At the DFT-LDA level, Sr4CaCdPNBi2 (space group #99) shows a unit-cell volume (Z = 1) of 283.9 Å³.
According to r2SCAN meta-GGA, Rb2MoO4 (space group #114) has a unit-cell volume (Z = 2) of 368.9 Å³.